DFT results

According to DFT (r2SCAN), scheelite-type lutetium vanadate has a cell volume V of 271.5 Å³ and a number of atoms in the cell of 24.
At the DFT (PBEsol) level, MnCo2Pd9 (space group P4/mmm) shows a cell volume V (Z = 1) of 167.1 Å³ and a volume per atom of 13.93 Å³.
At the r²SCAN+U level, HfVF6 (space group R-3) shows a cell volume V (hexagonal axes, 24 atoms) of 386.6 Å³.
According to DFT (PBE), WSiC2 (space group P63mc) has a cell volume V (8 atoms) of 94.20 Å³.
At the AM05 level, GaH2F (space group P4/mmm) shows a cell volume V of 46.18 Å³ and a number of formula units Z of 1.
According to r²SCAN+rVV10, SnTe2 (space group I4/mcm) has a cell volume V of 377.2 Å³, a number of atoms in the cell of 12 and a volume per atom of 31.43 Å³.
At the N12 level, URhAl (space group P-62m) shows a cell volume V (9 atoms) of 165.7 Å³.
According to DFT (r2SCAN), ordered Mg0.5Hg0.5Se (space group I-42d) has a cell volume V of 443.8 Å³, a number of atoms in the cell of 16 and a volume per atom of 27.74 Å³.
According to r²SCAN+rVV10, La2YRhO6 (space group C2/c) has a cell volume V of 600.4 Å³ and a number of formula units Z of 4.
According to DFT (r2SCAN), CaTiN2 (space group P4/nmm) has a cell volume V (Z = 2) of 107.5 Å³ and a volume per atom of 13.44 Å³.
According to DFT (r2SCAN), La3YSi4O14 (space group P1) has a cell volume V of 315.0 Å³ and a number of formula units Z of 1.
According to PET-OMat-S (machine-learned potential), ZrCrMo4N6 (space group P3m1) has a cell volume V of 122.2 Å³ and a number of atoms in the cell of 12.